Calculated properties

We ran HSE06+BSE on GeTiO₃ (#99) and found that its binding energy of the lowest Q = 0 exciton is 0.557 eV and its real part of the complex refractive index at 589 nm with excitonic effects is 2.498.
When Sr₂LiNSe (#123) is calculated with MS2, the mean atomic volume is 22 Å3/atom.
When PbSrSiS₄ (#11) is calculated with r2SCAN+rVV10, the energy spacing of the two uppermost valence bands is 0.00 eV.
We ran hybrid DFT (HSE06) on RuRbCs₂Cl₆ (#225) and found that its largest unsigned sphere-projected magnetic moment among ruthenium sites is 0.76 Bohr magnetons.
When Cs2BaThS4 (P2/m) is calculated with r2SCAN+rVV10, the elastic modulus c44 is 21.3 GPa, the elastic modulus c55 is 16.6 GPa, the elastic modulus c66 is 23.2 GPa, the elastic modulus c15 is -4.0 GPa, the elastic modulus c25 is 7.7 GPa and the elastic modulus c35 is -0.6 GPa.
When PtCd₈Ag₁₆Ge₇S₃₂ (#1) is calculated with r2SCANh, the calculated band gap is 0.7 eV.
When Ba(Hf) in Hf₃Ba₄O₁₀ (#139) (site multiplicity 4, Wyckoff letter e, coordinates 0 0 0.14) is calculated with r2SCAN with HSE06 band edges (remark: further charges may be stable), the ε(0/−2) − Ev is 1.81 eV and the Ec − ε(0/−2) is 3.38 eV.
When Zn₄Au₂Sc (#136) is calculated with DFT (r2SCAN), the electric field gradient (EFG) Vzz at scandium nuclei is 4.40 ×10²¹ V/m², the asymmetry parameter of the electric field gradient at Sc is 0.40, the absolute value of eQV_zz/h at the scandium nucleus is 23.4 MHz, the highest nuclear quadrupole resonance frequency of scandium is 4.94 MHz, the electric field gradient (EFG) Vzz at zinc nuclei is 4.32 ×10²¹ V/m² and the asymmetry parameter of the electric field gradient at Zn is 0.39.
When Cu3Au3Ta2Te8 (R3m) is calculated with DFT (r2SCAN), the calculated density is 7.83 g/cm³, the energy above the convex hull of competing phases is 6 meV/atom and the cohesive energy Ec is 3.79 eV atom⁻¹.
When Fe₂CuH₂As₂O₁₀ (#2) is calculated with r2SCAN+U, the distance to the convex hull is 86 meV/atom and the calculated density is 4.31 g/cm³.
When ZnCu₄Rh (#12) is calculated with DFT (r2SCAN), the elastic modulus c44 is 86.4 GPa, the elastic modulus c55 is 51.0 GPa, the elastic modulus c66 is 86.5 GPa, the elastic modulus c15 is 36.1 GPa, the elastic modulus c25 is -7.0 GPa and the elastic modulus c35 is -33.5 GPa.
When Ru₄Sc₃Th (#166) is calculated with DFT (r2SCAN), the transport spin polarization (negative if minority spins dominate) is 0.00 %, the minimum directional plasma frequency is 3.80 eV, the maximum plasma frequency over all directions is 3.94 eV, the ρλ is 17.1 10⁻¹⁶ Ω m², the resistivity–mean free path product along the most favorable axis is 16.8 10⁻¹⁶ Ω m² and the (ρλ)_max (worst axis) is 17.5 10⁻¹⁶ Ω m².